* ilmenite CdSnO3 [R-3]: SevenNet-0 (machine-learned potential) volume of the conventional unit cell (hexagonal axes) 407.9 Å³, number of formula units Z 6
* β-Ti3Au [Pm-3n]: DFT-r2SCAN volume of the conventional unit cell 131.7 Å³, number of formula units Z 2, volume per atom 16.46 Å³
* HfZr₃Se₈ [P-43m, no. 215]: GFN1-xTB (tight binding) volume of the conventional unit cell 284.3 Å³, number of atoms in the cell 12
* Cd₂Fe₂Ge₂N [C2/m, no. 12]: DFT-PBEsol volume of the conventional unit cell (Z = 2) 212.6 Å³